According to DFT (r2SCAN), La2ON (space group R-3m, rhombohedral) has a bulk modulus K of 132 GPa.
At the hybrid DFT (HSE06) level, TaGa2Al (space group I-4m2, tetragonal) (remark: without LO-TO splitting) shows a highest optical phonon frequency at Γ of 298 cm⁻¹.
At the r2SCAN+rVV10 with HSE06 band edges level, R-3m Sb2Te2Se(0001) on F-43m GaAs(111)A, fit 2 shows a ΔEv (Sb2Te2Se relative to GaAs) of -0.361 eV and a ΔEc (Sb2Te2Se relative to GaAs) of -1.46 eV.
At the DFT (r2SCAN) level, MgZr2Ir5B2 (space group P4/mbm, tetragonal) shows a spectral reflectance R(λ) at 450 nm of 50 %, a spectral reflectance R(λ) at 550 nm of 54 %, a spectral reflectance R(λ) at 633 nm of 52 % and a spectral reflectance R(λ) at 650 nm of 52 %.
According to HSE06 + SOC, MoCoB (space group Pnma, orthorhombic) has an intrinsic Saa(300 K) of -12 μV K⁻¹, an intrinsic Saa(600 K) of -16 μV K⁻¹, an intrinsic Saa(900 K) of -15 μV K⁻¹, an intrinsic Seebeck coefficient along the b axis at 300 K of 2 μV K⁻¹, an intrinsic Seebeck coefficient along the b axis at 600 K of 5 μV K⁻¹ and an intrinsic Seebeck coefficient along the b axis at 900 K of 7 μV K⁻¹.
According to r2SCAN+U, MnGaNbO6 (space group P42nm) has an elastic constant C11 of 294 GPa, an elastic constant C12 of 198 GPa, an elastic constant C13 of 160 GPa, an elastic constant C33 of 467 GPa, an elastic constant C44 of 120 GPa and an elastic constant C66 of 211 GPa.
According to r2SCAN+rVV10, C10H9ClN4OS (space group P-1) has a formation energy per atom of -0.06 eV/atom.
According to DFT (PBEsol), AgSc2AsSe2 (space group I-4m2, tetragonal) has an elastic constant C13 of 52.33 GPa, an elastic constant C33 of 55.16 GPa, an elastic constant C44 of 7.15 GPa, a Poisson's ratio (Voigt–Reuss–Hill average) of 0.444, a polycrystalline longitudinal elastic wave velocity vl of 3.819 km/s and an aggregate shear-wave velocity VS of 1.209 km/s.
According to DFT (r2SCAN), Fe5Zn4 (space group I4/mmm) has a real dielectric function ε1(633 nm) of -8.2 and an imaginary part of the dielectric function at 633 nm of 16.
At the hybrid DFT (HSE06) level, the boron–phosphorus complex (B_Si–P_Si) in β-trisilicon tetranitride shows a metastable transition level ε(-1/0) measured from the VBM of 5.03 eV, a metastable transition level ε(-1/0) measured down from the CBM of 0.75 eV, a metastable transition level ε(-2/-1) measured from the VBM of 3.82 eV, a metastable transition level ε(-2/-1) measured down from the CBM of 1.95 eV, a metastable transition level ε(-3/-2) measured from the VBM of 5.63 eV and a metastable transition level ε(-3/-2) measured down from the CBM of 0.14 eV.
At the r2SCAN+rVV10 level, P63/m Nb3Te4(11-20) on P63/mmc Sc2O2S(0001) (remark: this method failed a lab check: work of separation) shows a work of separation W_sep of 0.46 J m-2.
According to DFT (r2SCAN), Al2PAs (space group R-3m, rhombohedral) (+0.8% biaxial strain in the (0001) plane) has an a-axis lattice constant of 3.655 Å, a length of lattice vector c of 35.83 Å, a D_calc of 3.842 g cm⁻³, a mean nearest-neighbour distance of 2.562 Å, a min. As–1NN distance of 2.609 Å and a maximum distance from As to its first-shell neighbors of 2.646 Å.
According to r2SCAN+rVV10 with HSE06 band edges, a film of cubic ZnS (110) on orthorhombic CaTiO3 (001), lattice match 2 has a ΔEv (ZnS relative to CaTiO3) of 2.33 eV and a ΔEc (ZnS relative to CaTiO3) of 1.81 eV.
At the DFT (r2SCAN) level, the germanium–fluorine complex (Ge_Si–F_i) in 4H-carborundum (space group P63mc, hexagonal) shows a transition level ε(-1/+1) measured from the VBM of 0.47 eV.
At the DFT (r2SCAN) level, PmRhH6 (space group R-3m, rhombohedral) shows a me* of 0.52 m_0.
According to DFT (r2SCAN), ZrNb (space group P4/nmm) has an unscreened Drude ħω_p of 5.82 eV, a lowest bare plasma energy over all polarisations of 4.76 eV, a lowest bulk plasmon energy of 12.01 eV, a plasmonic FOM (−Re ε/Im ε) at 633 nm of 0.46, an αs (opaque sample) of 34 % and a fraction of daylight transmitted by a 10-nm-thick film of 25 %.
According to DFT (r2SCAN), Tb4N2Se3 (space group C2/m, monoclinic) has an averaged LO-phonon energy ELO of 37 meV.
According to r2SCAN+rVV10, HfGeTe3 (103) (space group Pnma, orthorhombic) has a specific surface energy of 0.20 J m-2.
According to HSE06, as a correction to r2SCAN+rVV10, Te2SeO7 (010) (space group Pmn21, orthorhombic) has a surface IP (HSE06) of 8.96 eV and a surface electron affinity (EA) from the HSE06 hybrid functional of 4.36 eV.
According to r2SCAN+rVV10, C28H24N2S2 (space group P-1, triclinic) has a shear modulus μ of 4.0 GPa, an elastic modulus (E) of 10.8 GPa, a Poisson ratio (ν) of 0.35, a D_calc of 1.36 g cm⁻³, a bulk modulus B of 11.5 GPa and a universal anisotropy factor AU of 9.7.
At the PET-OMat-S (machine-learned potential) level, CoV (space group Pm-3m) shows a formation energy per atom of -0.09 eV/atom.
At the r2SCAN+rVV10 level, tetragonal HfO2 (101) covered by cubic Ta (110), lattice match 2 shows a minimum interfacial distance of 2.10 Å and an interface dipole potential step ΔV of 1.04 eV.
According to DFT (r2SCAN), VWB2 (space group Pmc21) has a mean Bader charge on vanadium atoms of 1.18 e, a mean Bader charge on tungsten atoms of 0.70 e and a mean Bader charge on boron atoms of -0.94 e.
According to r2SCAN+rVV10, La3YPtCu3 (space group Pmm2, orthorhombic) has a DOS within ~0.4 eV of EF of 0.811 states/eV per atom and a mixing enthalpy with respect to Pmm2 Y4PtCu3 and Pmm2 La4PtCu3 of 7.574 meV per atom.
At the r2SCAN+rVV10 level, NiAl(110) on KCl(110) (rock salt structure) shows a film–substrate separation of 2.72 Å.
At the r2SCAN+rVV10 level, Sn3SeS2 (space group P-3m1, trigonal) shows a formation energy per atom of -0.43 eV/atom.
At the hybrid DFT (HSE06) level, the N(1s) photoemission peak of GaAl3N4 (space group Cm, monoclinic) shows an electron binding energy with the valence band edge Ev taken as zero of 394.04 eV.
At the DFT (r2SCAN) level, KNa2Sb (space group Fm-3m) shows a formation energy per atom of -0.59 eV/atom.
At the SCAN+rVV10 level, NbSn2S2Se4 (space group P3m1, trigonal) (-1.2% biaxial strain in the (0001) plane) shows a volume of 23.6 Å³/atom.
According to DFT (r2SCAN), Hf4GeSb7 (space group Pm, monoclinic) (remark: metallic, and in good metals electrons carry most of the heat) has a B/G ratio of 1.63, a vl of 4.21 km/s, a transverse wave speed cT of 2.45 km/s, a mean sound velocity vm of 2.71 km/s, a TD of 284 K and a minimum lattice contribution to the thermal conductivity of 0.62 W m⁻¹ K⁻¹.
At the DFT (r2SCAN) level, SrMgH4 (space group Cmc21) shows a D_calc of 2.60 g cm⁻³, a signed distance to the hull of all other phases (positive above) of -6 meV per atom and a cohesive energy (E_coh) of 2.63 eV/atom.
At the DFT (PBEsol) level, BaMgSi (space group Pnma, orthorhombic) (remark: without LO-TO splitting) shows a highest optical phonon frequency at Γ of 260 cm⁻¹.